Computed values

Within DFT-PBEsol, orthorhombic TiGeO4 [Cmmm] is found to have a unit-cell volume (Z = 2) of 119.0 Å³.

tetragonal TiNb2O6 [P4_2/mnm] was studied in r²SCAN+U, where its unit cell volume equals 204.3 Å³, its number of formula units Z equals 2 and its volume per atom equals 11.35 Å³.

spherocobaltite (cobalt carbonate) was studied in AM05, where its volume of the conventional unit cell (hexagonal axes) equals 270.6 Å³ and its number of atoms in the cell equals 30.

Ca2SnPbO6 [P4/mmm] was studied in MACE-MPA-0 (machine-learned potential), where its cell volume V equals 144.0 Å³ and its number of formula units Z equals 1.

orthorhombic BaZrTi2O7 [Imma] was studied in rigid-ion Morse (force field), where its cell volume V equals 555.8 Å³ and its number of atoms in the cell equals 44.

Within MACE-MPA-0 (machine-learned potential), orthorhombic MoRu3RhAl3 [Amm2] is found to have a unit cell volume of 224.4 Å³ and a number of formula units Z of 2.

BaInPdCd [R3m] was studied in hybrid DFT (HSE06), where its unit cell volume (hexagonal axes, Z = 3) equals 349.7 Å³.

cubic CaSn3 [Pm-3m] was studied in DFT (r2SCAN), where its cell volume V equals 106.6 Å³, its number of atoms in the cell equals 4 and its volume per atom equals 26.66 Å³.

Within MACE-MPA-0 (machine-learned potential), rhombohedral MgAl2HfO6 [R32] is found to have a cell volume (hexagonal axes, 30 atoms) of 289.0 Å³.

Within DFT (r2SCAN), orthorhombic Hf3Si3P8 [Imm2] is found to have a unit cell volume of 557.3 Å³ and a number of formula units Z of 2.

Within DFT-PBE, tetragonal Ba3ScSe4Cl [I4/mcm] is found to have a unit cell volume of 1138 Å³ and a number of formula units Z of 4.

tetragonal CuAl3As2Te2 [P-4m2] was studied in DFT-PBEsol, where its unit-cell volume (Z = 1) equals 198.2 Å³ and its volume per atom equals 24.77 Å³.

tetragonal Sc2Ni3RhSi4 [P-4m2] was studied in DFT (r2SCAN), where its cell volume equals 139.7 Å³ and its number of atoms in the cell equals 10.

Within DFT (r2SCAN), cubic rubidium cadmium fluoride is found to have a unit cell volume of 86.05 Å³, a number of atoms in the cell of 5 and a volume per atom of 17.21 Å³.

Within MACE-MPA-0 (machine-learned potential), Mg2ZrGeN4 [Cm] is found to have a unit-cell volume (Z = 2) of 249.0 Å³ and a volume per atom of 15.56 Å³.

Within MACE-MPA-0 (machine-learned potential), Zn2SnTe3 [P-3m1] is found to have a conventional cell volume (Z = 1) of 159.5 Å³.